RbBa2OsO6 (P2_1/c) by DFT-r2SCAN => plasma frequency 0.58 eV, rms Fermi velocity 1.10 ×10⁵ m/s, resistivity times mean free path 174 ×10⁻¹⁶ Ω m², lowest plasma frequency 0.54 eV, highest plasma frequency 0.62 eV, resistivity times mean free path along best axis 161 ×10⁻¹⁶ Ω m²
Ca2Zn3Al5 (P-4m2) by DFT-r2SCAN => plasma frequency 4.70 eV, rms Fermi velocity 7.61 ×10⁵ m/s, resistivity times mean free path 18.3 ×10⁻¹⁶ Ω m², lowest plasma frequency 2.46 eV, highest plasma frequency 5.49 eV, resistivity times mean free path along best axis 13.8 ×10⁻¹⁶ Ω m²
Y5SbTe5 (C2/m) by r²SCAN+rVV10 => plasma frequency 3.33 eV, rms Fermi velocity 6.53 ×10⁵ m/s, resistivity times mean free path 29.9 ×10⁻¹⁶ Ω m², lowest plasma frequency 2.93 eV, highest plasma frequency 3.64 eV, resistivity times mean free path along best axis 26.0 ×10⁻¹⁶ Ω m²
SrMg2PtZn (I4mm) by DFT-r2SCAN => plasma frequency 5.05 eV, rms Fermi velocity 7.04 ×10⁵ m/s, resistivity times mean free path 14.9 ×10⁻¹⁶ Ω m², lowest plasma frequency 5.04 eV, highest plasma frequency 5.05 eV, resistivity times mean free path along best axis 14.3 ×10⁻¹⁶ Ω m²
Fe2Pd9Ag (P4/mmm) by DFT-r2SCAN => plasma frequency 5.03 eV, rms Fermi velocity 4.55 ×10⁵ m/s, resistivity times mean free path 11.7 ×10⁻¹⁶ Ω m², lowest plasma frequency 4.75 eV, highest plasma frequency 5.16 eV, resistivity times mean free path along best axis 10.4 ×10⁻¹⁶ Ω m²
Mg3Cu4Al2 (C2/m) by DFT-r2SCAN => plasma frequency 5.98 eV, rms Fermi velocity 9.26 ×10⁵ m/s, resistivity times mean free path 13.5 ×10⁻¹⁶ Ω m², lowest plasma frequency 4.82 eV, highest plasma frequency 6.91 eV, resistivity times mean free path along best axis 10.8 ×10⁻¹⁶ Ω m²
TiSbSe4 (C2/m) by r²SCAN+rVV10 => plasma frequency 2.69 eV, rms Fermi velocity 4.34 ×10⁵ m/s, resistivity times mean free path 33.3 ×10⁻¹⁶ Ω m², lowest plasma frequency 1.23 eV, highest plasma frequency 3.58 eV, resistivity times mean free path along best axis 21.7 ×10⁻¹⁶ Ω m²
MoNiRh (Imm2) by DFT-r2SCAN => plasma frequency 6.00 eV, rms Fermi velocity 5.08 ×10⁵ m/s, resistivity times mean free path 7.32 ×10⁻¹⁶ Ω m², lowest plasma frequency 4.30 eV, highest plasma frequency 7.58 eV, resistivity times mean free path along best axis 4.57 ×10⁻¹⁶ Ω m²
ScRhP (P2_1/m) by DFT-r2SCAN => plasma frequency 2.77 eV, rms Fermi velocity 2.92 ×10⁵ m/s, resistivity times mean free path 20.0 ×10⁻¹⁶ Ω m², lowest plasma frequency 1.50 eV, highest plasma frequency 4.23 eV, resistivity times mean free path along best axis 9.16 ×10⁻¹⁶ Ω m²
LaRhPtGe2 (P4/nmm) by DFT-r2SCAN => plasma frequency 3.89 eV, rms Fermi velocity 5.35 ×10⁵ m/s, resistivity times mean free path 17.7 ×10⁻¹⁶ Ω m², lowest plasma frequency 1.45 eV, highest plasma frequency 4.65 eV, resistivity times mean free path along best axis 12.4 ×10⁻¹⁶ Ω m²
CaMg3 (Fm-3m) by DFT-r2SCAN => plasma frequency 5.10 eV, rms Fermi velocity 7.51 ×10⁵ m/s, resistivity times mean free path 15.1 ×10⁻¹⁶ Ω m²
CaRuIrGa2 (P4/nmm) by DFT-r2SCAN => plasma frequency 4.11 eV, rms Fermi velocity 5.21 ×10⁵ m/s, resistivity times mean free path 16.0 ×10⁻¹⁶ Ω m², lowest plasma frequency 3.12 eV, highest plasma frequency 4.52 eV, resistivity times mean free path along best axis 12.8 ×10⁻¹⁶ Ω m²
Ag5ZnSb (P4/mmm) by DFT-r2SCAN => plasma frequency 6.91 eV, rms Fermi velocity 10.0 ×10⁵ m/s, resistivity times mean free path 10.7 ×10⁻¹⁶ Ω m², lowest plasma frequency 6.74 eV, highest plasma frequency 7.26 eV, resistivity times mean free path along best axis 10.2 ×10⁻¹⁶ Ω m²
Ta3Rh7 (C2/m) by DFT-r2SCAN => plasma frequency 3.81 eV, rms Fermi velocity 3.54 ×10⁵ m/s, resistivity times mean free path 13.4 ×10⁻¹⁶ Ω m², lowest plasma frequency 2.96 eV, highest plasma frequency 4.22 eV, resistivity times mean free path along best axis 10.6 ×10⁻¹⁶ Ω m²
HfTiCoRh (F-43m) by DFT-r2SCAN => plasma frequency 4.12 eV, rms Fermi velocity 4.04 ×10⁵ m/s, resistivity times mean free path 12.2 ×10⁻¹⁶ Ω m², spin polarisation of current 43 %
La2RhZn3Ge4 (P-4m2) by DFT-r2SCAN => plasma frequency 3.88 eV, rms Fermi velocity 4.98 ×10⁵ m/s, resistivity times mean free path 18.2 ×10⁻¹⁶ Ω m², lowest plasma frequency 3.15 eV, highest plasma frequency 4.20 eV, resistivity times mean free path along best axis 16.1 ×10⁻¹⁶ Ω m²
CaNi2Cu10 (Fmmm) by DFT-r2SCAN => plasma frequency 4.75 eV, rms Fermi velocity 5.29 ×10⁵ m/s, resistivity times mean free path 12.1 ×10⁻¹⁶ Ω m², lowest plasma frequency 4.65 eV, highest plasma frequency 4.80 eV, resistivity times mean free path along best axis 11.2 ×10⁻¹⁶ Ω m²
La4RuGa3 (Pmm2) by DFT-r2SCAN => plasma frequency 2.45 eV, rms Fermi velocity 2.94 ×10⁵ m/s, resistivity times mean free path 26.5 ×10⁻¹⁶ Ω m², lowest plasma frequency 2.05 eV, highest plasma frequency 2.70 eV, resistivity times mean free path along best axis 22.1 ×10⁻¹⁶ Ω m²
Ba6NiPt2 (C2/m) by r²SCAN+rVV10 => plasma frequency 2.42 eV, rms Fermi velocity 4.64 ×10⁵ m/s, resistivity times mean free path 40.6 ×10⁻¹⁶ Ω m², lowest plasma frequency 2.32 eV, highest plasma frequency 2.50 eV, resistivity times mean free path along best axis 39.0 ×10⁻¹⁶ Ω m²
Mn4Pt15Sn (P4/mmm) by DFT-r2SCAN => plasma frequency 4.01 eV, rms Fermi velocity 3.69 ×10⁵ m/s, resistivity times mean free path 12.9 ×10⁻¹⁶ Ω m², lowest plasma frequency 3.21 eV, highest plasma frequency 4.35 eV, resistivity times mean free path along best axis 11.2 ×10⁻¹⁶ Ω m²
Sr2NiPd4Ga3 (P-4m2) by DFT-r2SCAN => plasma frequency 3.66 eV, rms Fermi velocity 4.09 ×10⁵ m/s, resistivity times mean free path 16.3 ×10⁻¹⁶ Ω m², lowest plasma frequency 2.38 eV, highest plasma frequency 4.15 eV, resistivity times mean free path along best axis 12.9 ×10⁻¹⁶ Ω m²
Ni2RhGe (P4/mmm) by DFT-r2SCAN => plasma frequency 3.06 eV, rms Fermi velocity 2.91 ×10⁵ m/s, resistivity times mean free path 16.4 ×10⁻¹⁶ Ω m², lowest plasma frequency 2.76 eV, highest plasma frequency 3.20 eV, resistivity times mean free path along best axis 15.5 ×10⁻¹⁶ Ω m²
CuAgAuAl (F-43m) by DFT-r2SCAN => plasma frequency 8.85 eV, rms Fermi velocity 13.5 ×10⁵ m/s, resistivity times mean free path 8.47 ×10⁻¹⁶ Ω m²
Y4ScS4 (I4/m) by DFT-r2SCAN => plasma frequency 3.52 eV, rms Fermi velocity 4.03 ×10⁵ m/s, resistivity times mean free path 17.2 ×10⁻¹⁶ Ω m², lowest plasma frequency 3.42 eV, highest plasma frequency 3.70 eV, resistivity times mean free path along best axis 15.1 ×10⁻¹⁶ Ω m²